DFT results

Task: estimate the DFT-r2SCAN result for LaCo2Al3 (Cmcm).
Answer: mean field temperature 816 K, Curie Weiss temperature 682 K, magnon bandwidth 741 meV and fastest magnon speed 45 km/s

Q: What does DFT-r2SCAN give for BaTiCuAs2 (I-4m2)?
A: The mean field temperature is 334 K, the Curie Weiss temperature is 334 K and the magnon bandwidth is 569 meV.

Q: What does r²SCAN+U give for Mn5O8 (R-3m)?
A: The mean field temperature is 221 K and the Curie Weiss temperature is -45 K.

Q: What does DFT-r2SCAN give for CaMg14FeO16 (Pmmm)?
A: The mean field temperature is 177 K, the Curie Weiss temperature is -170 K, the magnon bandwidth is 24 meV and the fastest magnon speed is 15 km/s.

Q: What does r²SCAN+U+rVV10 give for VBr2Cl (Cmcm)?
A: The mean field temperature is 145 K, the Curie Weiss temperature is -60 K, the magnon bandwidth is 48 meV, the fastest magnon speed is 20 km/s and the slowest magnon speed is 0.36 km/s.

Q: What does DFT-r2SCAN give for Hf6FeTe2 (P-62m)?
A: The mean field temperature is 233 K and the Curie Weiss temperature is 233 K.

Q: What does DFT-r2SCAN give for Co2Pt2O7 (Fd-3m)?
A: The mean field temperature is 202 K, the Curie Weiss temperature is 202 K and the magnon bandwidth is 63 meV.

Q: What does DFT-r2SCAN give for ScFeGa5 (P4/mmm)?
A: The mean field temperature is 984 K and the magnon bandwidth is 347 meV.

Task: estimate the DFT-r2SCAN result for SrCaIrO6 (P-31c).
Answer: mean field temperature 199 K, Curie Weiss temperature 199 K and magnon bandwidth 145 meV

Q: What does DFT-r2SCAN give for FeRh3Ga4 (P4/mmm)?
A: The mean field temperature is 537 K, the magnon bandwidth is 225 meV and the fastest magnon speed is 83 km/s.

Q: What does DFT-r2SCAN give for Sc4MgRu (P4/mmm)?
A: The mean field temperature is 440 K and the magnon bandwidth is 619 meV.

Q: What does r²SCAN+U+rVV10 give for Cs2CoPdO4 (C2/m)?
A: The mean field temperature is 88 K and the Curie Weiss temperature is -91 K.

Task: estimate the r²SCAN+U result for SrV2O(PO4)2 (Pnma).
Answer: mean field temperature 112 K, Curie Weiss temperature 109 K, magnon bandwidth 49 meV, spin wave stiffness 7.3 meV Å² and exchange stiffness 0.07 pJ/m

Task: estimate the r²SCAN+U+rVV10 result for Al2TiI2Br6 (C2/m).
Answer: mean field temperature 8.2 K, Curie Weiss temperature -8.3 K, magnon bandwidth 2.1 meV, fastest magnon speed 2.1 km/s and slowest magnon speed 0.11 km/s

Q: What does DFT-r2SCAN give for AgCrZrS4 (P2/m)?
A: The mean field temperature is 111 K and the magnon bandwidth is 34 meV.

Q: What does r²SCAN+U give for Mn(SO4)F (P-1)?
A: The mean field temperature is 110 K, the Curie Weiss temperature is 109 K and the magnon bandwidth is 30 meV.

Q: What does r²SCAN+U give for Ca2Co(BO3)2 (C2/m)?
A: The mean field temperature is 26 K, the Curie Weiss temperature is -23 K, the magnon bandwidth is 4.6 meV and the fastest magnon speed is 3.1 km/s.

Task: estimate the DFT-r2SCAN result for Rh3Pt7 (C2/m).
Answer: mean field temperature 513 K and Curie Weiss temperature 397 K

Task: estimate the DFT-r2SCAN result for Ba3ScTi2O8 (P-3m1).
Answer: mean field temperature 226 K and Curie Weiss temperature 215 K

Task: estimate the DFT-r2SCAN result for Ba2CaAsO6 (Fm-3m).
Answer: mean field temperature 167 K, Curie Weiss temperature 167 K and magnon bandwidth 711 meV

Q: What does DFT-r2SCAN give for Sc3Si2 (P4/mbm)?
A: The mean field temperature is 54 K, the Curie Weiss temperature is 52 K and the magnon bandwidth is 211 meV.

Task: estimate the r²SCAN+U+rVV10 result for K2MnI2Cl2 (C2/m).
Answer: mean field temperature 7.6 K and Curie Weiss temperature -12 K

Q: What does DFT-r2SCAN give for Y2ZnGe (P21/m)?
A: The mean field temperature is 127 K, the Curie Weiss temperature is 127 K and the magnon bandwidth is 285 meV.

Q: What does DFT-r2SCAN give for VCr3Rh4 (I4/mmm)?
A: The mean field temperature is 1320 K and the Curie Weiss temperature is -1040 K.